We ran MACE-MPA-0 (machine-learned potential) on La2O2ClBr [P4mm, #99] and found that its cell volume V (6 atoms) is 124.5 Å³.
We ran DFT (PBEsol) on RbNi4As3 [P4/mmm] and found that its cell volume V (8 atoms) is 140.7 Å³.
We ran DFT (r2SCAN) on Ba3SrZn2Ir2O12 [Pn-3m] and found that its cell volume V is 522.0 Å³ and its number of atoms in the cell is 40.
When Ca2NiN2 [I4/mmm] is calculated with DFT (r2SCAN), the cell volume V (Z = 2) is 153.7 Å³ and the volume per atom is 15.37 Å³.